DFT results

HfGe2F8 (C2/m) by r²SCAN+rVV10 (remark: elastically unstable) -> mass density 4.80 g cm⁻³
amorphous Si89Ta11 oxide by a learned potential -> ρ 2.734 g cm⁻³, atom density 64.704 atoms/nm³, average cation CN 4.114
Ti<sub>2</sub>NiIr (Fmmm, #69) by r²SCAN -> mass density 10.1 g cm⁻³
tetragonal CaSnN2 (P4/nmm) by r²SCAN -> mass density 4.945 g cm⁻³, mean distance to the closest neighbouring atom 2.117 Å, lattice constant a 3.888 Å, cell length c 8.298 Å, ⟨d<sub>NN</sub>⟩ (Sn site, 5-fold coordination) 2.122 Å
Sr<sub>7</sub>Zn<sub>5</sub>Si<sub>5</sub> (P-6m2, #187) by r²SCAN+rVV10 -> mass density 3.85 g cm⁻³, decomposition energy ΔE<sub>d</sub> (compound minus competing phases) 20 meV/atom, energy of cohesion 3.17 eV per atom, DOS(E<sub>F</sub>) 0.28 per eV per atom
Ba<sub>2</sub>RhGa<sub>7</sub> (P-4m2, #115) by r²SCAN -> mass density 6.60 g cm⁻³
Sn<sub>3</sub>Ge<sub>3</sub>Se<sub>3</sub>STe<sub>2</sub> (Cm, #8) by GGA-PBEsol -> mass density 6.002 g cm⁻³, mean distance to the closest neighbouring atom 2.744 Å, b-axis lattice constant 4.122 Å, cell length c 8.336 Å, average bond length from Se to its 3 closest atoms 2.811 Å, average bond length from S to its 3 closest atoms 2.673 Å
olivine-type MgAl<sub>2</sub>S<sub>4</sub> by r²SCAN -> mass density 2.55 g cm⁻³, decomposition energy ΔE<sub>d</sub> (compound minus competing phases) -31 meV/atom, energy of cohesion 4.36 eV per atom
Sr<sub>7</sub>Mg<sub>16</sub>CuP<sub>16</sub> (Cm, #8) by r²SCANh -> mass density 2.83 g cm⁻³, decomposition energy ΔE<sub>d</sub> (compound minus competing phases) 60 meV/atom
Ba<sub>2</sub>SrWO<sub>6</sub> (C2/m, #12) by r²SCAN+rVV10 -> mass density 6.80 g cm⁻³, decomposition energy ΔE<sub>d</sub> (compound minus competing phases) -34 meV/atom, energy of cohesion 6.23 eV per atom
Zr<sub>2</sub>TiAl<sub>3</sub> (P6<sub>3</sub>/mmc, #194) by r²SCAN -> mass density 4.67 g cm⁻³
amorphous As41Ge10Se49 by a learned potential -> ρ 4.242 g cm⁻³, atom density 33.316 atoms/nm³, ⟨r⟩ 2.621
Sr9Cu6Hf7O20S6 (P2/m) by r²SCAN+U -> mass density 6.56 g cm⁻³, decomposition energy ΔE<sub>d</sub> (compound minus competing phases) 69 meV/atom
Y2CoIrH12 (R-3m) by r²SCAN -> mass density 5.83 g cm⁻³, decomposition energy ΔE<sub>d</sub> (compound minus competing phases) 3 meV/atom, energy of cohesion 3.47 eV per atom
amorphous 41.8La<sub>2</sub>O<sub>3</sub>·58.2SiO<sub>2</sub> by r²SCAN+rVV10 (remark: a learned potential made the glass) -> ρ 5.06 g cm⁻³
Mo<sub>2</sub>SiSe<sub>2</sub>S<sub>4</sub> (C2/m, #12) by optB86b-vdW -> mass density 4.94 g cm⁻³, decomposition energy ΔE<sub>d</sub> (compound minus competing phases) 20 meV/atom